compound, symmetry, case, functional, bulk modulus B_0 [GPa]
ordered Rb2Zr0.5Ti0.5As2, No. 23, on the lattice of Rb4ZrTiSb4, r2SCAN, 5
GeLi2S2Se2Zn, No. 42, -, SevenNet-l3i5 (machine-learned potential), 38
Hf3O12Sc4, No. 2, -, r2SCAN, 197
As2Bi3Ga5, No. 119, -, PET-MAD-S 1.6 (machine-learned potential), 50
TaRu5, Cmmm, -, PBEsol, 311
ordered Zr0.75Ti0.25O2, No. 4, -, r2SCAN+rVV10, 175
Ca3Cr3N5, No. 2, -, r2SCAN, 114